At the r²SCAN level, cubic MnRuIrSi (F4̄3m, cubic) shows a cell volume of 208.8 Å³, a number of formula units Z of 4 and a volume per atom of 13.05 Å³.
At the PBE level, MgCu2-type LaAl₂ shows a cell volume of 541.2 Å³ and a number of atoms in the cell of 24.
According to PBE, monoclinic TiHfNb₃Ru₅ (Pm, monoclinic) has a cell volume (10 atoms) of 159.2 Å³ and a volume per atom of 15.92 Å³.
According to PET-OMAD-S (machine-learned potential), CdZnSe2 (P3m1) has a cell volume of 100.8 Å³ and a number of formula units Z of 1.
At the r²SCAN level, GaAl4N2P3 (I-4m2) shows a cell volume (Z = 2) of 315.1 Å³ and a volume per atom of 15.76 Å³.
According to PBEsol, LiPt5Cu2Zn2H2 (P4/mmm) has a cell volume (Z = 1) of 139.0 Å³.
At the PBEsol level, orthorhombic Rb₂GeClBr₃ (Immm, orthorhombic) shows a cell volume (14 atoms) of 474.4 Å³.
At the r²SCAN level, tetragonal La₂AsSb (P4/mmm, tetragonal) shows a cell volume of 130.4 Å³, a number of formula units Z of 1 and a volume per atom of 32.61 Å³.